Simulation summary

With r2SCAN meta-GGA, we obtain for monoclinic Au5Cu2Sr4 (P2/m) a ρλ along the worst axis of 29.7 ×10⁻¹⁶ Ω m².

Calculations on orthorhombic GaMgScSn (Pmmm) with r2SCAN meta-GGA yield a reflectance at a wavelength of 450 nm of 58 %, a reflectance at a wavelength of 550 nm of 64 %, a reflectance at a wavelength of 633 nm of 64 % and a reflectance at a wavelength of 650 nm of 65 %.

Calculations on melilite-type Ge2O7Sr2Zn with r2SCAN meta-GGA yield a Sr-projected ⟨ω_ph⟩ of 125 cm^-1, a Zn-projected ⟨ω_ph⟩ of 194 cm^-1, a Ge-projected ⟨ω_ph⟩ of 297 cm^-1 and an O-projected ⟨ω_ph⟩ of 440 cm^-1.

With r2SCAN with spin–orbit coupling, we obtain for monoclinic S8Si2SrY2 (Cc) a spin-splitting energy ΔE (VB) of 16 meV, a VB spin-splitting coefficient α of 0.08 eV Å and a SOC-induced conduction-band spin splitting of 15 meV.

Calculations on half-Heusler AlGeLi with r2SCAN meta-GGA yield an Al 3p orbital occupancy per atom of 2.0, a DOS-weighted average of E − E_VBM over occupied Al 3p states of -4.11 eV, a Ge 4s orbital occupancy per atom of 1.3, a DOS-weighted average of E − E_VBM over occupied Ge 4s states of -9.22 eV, a Ge 4p orbital occupancy per atom of 3.5 and a DOS-weighted average of E − E_VBM over occupied Ge 4p states of -3.04 eV.

With GGA-PBEsol, we obtain for tetragonal GaMoRh6 (P4/mmm) (ε_[100] = -1.2%, uniaxial) an electronic density of states near the Fermi level (within about 0.2 eV) of 0.674 states/eV per atom, a strain energy of 2.525 meV atom⁻¹ and a uniaxial tensile stress (negative in compression) of -5.057 GPa.

Calculations on Ir8Te5S7 (P1) (+2.4% biaxial strain in the (001) plane, other dimensions held) with GGA-PBEsol yield a reflectance at 589 nm of 49.66 %, a refractive index at 589 nm of 4.161, a k at 589 nm of 2.535, a refractive index at 193 nm of 1.684 and a k at 193 nm of 2.102.

With HSE06 hybrid DFT, we obtain for monoclinic MoNa5O5 (C2/m) a max abs(m) in Mo atomic spheres of 0.50 Bohr magnetons.

With r2SCAN meta-GGA, we obtain for the (100) surface of Ca2Ge (Pnma) (ending in Ca over Ca, from the bulk band edges) a conduction band minimum below the vacuum level of 1.8 eV.

Calculations on 6H-CSi (external pressure of 7.5 GPa) with HSE06 hybrid DFT yield a calculated electronic band gap of 2.9 eV. As measured, CSi (6H, P63mc) at ambient pressure has a band gap of 3.0 eV (298 K).

With r2SCAN meta-GGA, we obtain for the (110) surface of anatase HfO2 (I41/amd) (8.4 Å film) a conduction band minimum below the vacuum level of 2.2 eV. Measurements on HfO2 (phase not stated) find a surface electron affinity of 2.7 eV.

With r2SCAN meta-GGA, we obtain for La3WO6Cl3 (P63/m) an optical dielectric constant of 4.49, an ε_ionic of 12.6, a refractive index n of 2.12, a birefringence of 0.093, an optical reflectivity at photon energies below E_g of 0.129 and an electronic part of the polarisability (α_el) of 27.0 Å³ per formula unit.

Calculations on copper indium diselenide (101) grown on zinc tin phosphide (101), lattice match 2 with r2SCAN+rVV10 (remark: this method missed its lab check) yield a VBO (CuInSe2 relative to ZnSnP2) of -0.04 eV and a CBO (CuInSe2 relative to ZnSnP2) of -1.32 eV.

Calculations on orthorhombic ordered Ba0.5Sr0.5Ge2 (Immm) with r2SCAN meta-GGA yield a real dielectric function ε_1(633 nm) of 1.7 and an optical dielectric constant (imaginary part, 633 nm) of 7.8.

With r2SCAN meta-GGA, we obtain for rhombohedral Ag2AuNi3Pd3Sn6 (R3) ((10-10) in-plane biaxial strain of -2%) a lattice constant c of 16.16 Å, a mass density of 10.13 g/cc, a mean nearest-neighbour (NN) spacing of 2.607 Å, a smallest first-neighbour distance of silver of 2.672 Å, a first-shell Ag bond distance (max.) of 3.006 Å and a strain along the (10-10) plane normal of 1.989 %.

Calculations on orthorhombic B2C3Th2 (Pnnm) with HSE06 with spin–orbit coupling yield an undoped conductivity σ divided by scattering time τ at 300 K of 200 ×10¹⁸ per Ω m s, an undoped conductivity σ divided by scattering time τ at 600 K of 200 ×10¹⁸ per Ω m s and an undoped conductivity σ divided by scattering time τ at 900 K of 210 ×10¹⁸ per Ω m s.

With HSE06 hybrid DFT, we obtain for a vacant oxygen site (VO) in orthorhombic O3PbRb2 (Pnma) (Wyckoff 8d, x = 0.01, y = 0.12, z = 0.73) (remark: further charges may be stable) a (2+/1+) charge transition level above the VBM of 1.55 eV, a (2+/1+) charge transition level below the CBM of 1.19 eV, a (1+/0) charge transition level above the VBM of 1.67 eV and a (1+/0) charge transition level below the CBM of 1.07 eV.

With r2SCAN with spin–orbit coupling, we obtain for Co5Pt (Cm) an anisotropy constant K of 4.05 MJ/m³, an E_MCA of 0.35 meV per magnetic atom, an anisotropy field of 6.4 T, a magnetic hardness parameter √(K/(μ₀M_s²)) of 1.41, a theoretical maximum energy product of 508 kJ/m³ and a spin-only saturation magnetization μ₀M_s of 1.60 T.

Calculations on tetragonal AgCoO4P (I-4) with r2SCAN+U shifted to the HSE06 gap yield a static index of refraction (electronic only) of 1.70, an optical dielectric constant of 2.87, a refractive index at 589 nm of 1.72, a birefringence in the long-wavelength limit of 0.014, a 589 nm birefringence of 0.016 and an Abbe value of 43.

Calculations on rhombohedral Al3B2N3P2 (R3m) with GGA-PBEsol yield a min. optical phonon freq. at Γ (imag. as negative) of 97.49 cm^-1.

Calculations on orthorhombic AuCaCuSr (Amm2) with r2SCAN meta-GGA yield a Cu 3d orbital occupancy per atom of 9.9, a normalized first moment of the occupied Cu 3d projected density of states about E_F of -2.81 eV, an Au 5d orbital occupancy per atom of 9.8 and a normalized first moment of the occupied Au 5d projected density of states about E_F of -5.01 eV.

Calculations on monoclinic ordered Cs1.5Rb0.5ZnGe (Pm) with r2SCAN shifted to the HSE06 gap yield a RI at 589 nm (32° from the c axis) of 3.05, a refractive index n_b at 589 nm of 4.15 and a RI at 589 nm (vibration direction 53° from a) of 4.15.

Calculations on Mg3Mn2O8 (Cmce) (at 600 K) with r2SCAN+U yield a frequency ω at which the normalized cumulative κ_L reaches 50% of 84 cm^-1 and a frequency ω at which the normalized cumulative κ_L reaches 90% of 213 cm^-1.

Calculations on tetragonal CoGaSr (P4/nmm) with r2SCAN meta-GGA yield an electronic density of states near the Fermi level (within about 0.2 eV) of 0.367 states/eV per atom, a directionally averaged bare plasma frequency of 1.617 eV, a basal-plane Drude plasma energy ħω_p of 1.269 eV, a ħω_p,c of 2.149 eV, a direction-averaged ρλ of 57.69 10⁻¹⁶ Ω m² and an in-plane ρ_0 × λ (⊥ c) of 85.91 10⁻¹⁶ Ω m².

With r2SCAN with HSE06 band edges, we obtain for a silicon-on-magnesium antisite (SiMg) in orthorhombic MgN2Si an E_ZPL (hole capture, initial charge 0) of 3.67 eV, a Franck–Condon relaxation energy on hole trapping by the 0 charge state of 1.46 eV, an average phonon energy for hole capture in charge state 0 of 57 meV, a Huang–Rhys factor S (lower bound, hole capture, q = 0) of 25.9, a classical hole capture barrier from the configuration coordinate diagram (initial charge 0) of 0.83 eV and a luminescence band maximum for radiative capture of a hole by the defect with charge 0 of 2.21 eV.

With r2SCAN+U, we obtain for orthorhombic Fe2GeO5 (Cmcm) an energy above the ground-state hull of 49 meV atom⁻¹ and a mass density of 4.95 g/cc.

Calculations on YRhGe (P-62m) with r2SCAN meta-GGA yield an imaginary part of the interband dielectric function at 3 eV of 14 and an imaginary part of the interband dielectric function at 5 eV of 8.2.

Calculations on CoPd2Cu (P-6m2) with r2SCAN meta-GGA yield a net magnetization of 0.6 μB per atom.

With r2SCAN+rVV10, we obtain for monoclinic K2Pa2PuSe6 (C2/m) a K 3p orbital occupancy per atom of 6.0, a normalized first moment of the occupied K 3p projected density of states about E_F of -15.25 eV, a Pa 6d orbital occupancy per atom of 2.3, a Pa 5f orbital occupancy per atom of 1.8, a normalized first moment of the occupied Pa 5f projected density of states about E_F of -1.36 eV and a Pu 6d orbital occupancy per atom of 1.8.

With GW (G0W0@r2SCAN), we obtain for Cs2Cu2GeTe4 (Ibam) (start: r²SCAN) a calculated electronic band gap of 1.1 eV.

Calculations on monoclinic AlPd2Y2 (C2/c) with r2SCAN meta-GGA yield a Bader volume averaged over Y sites of 16.5 Å3, a Bader volume averaged over Pd sites of 27.0 Å3 and a Bader volume averaged over Al sites of 17.3 Å3.

With r2SCAN+rVV10, without spin-orbit coupling, over all directions, we obtain for tetragonal O4TiZn2 (I-42d) a m_e* of 0.55 m_e.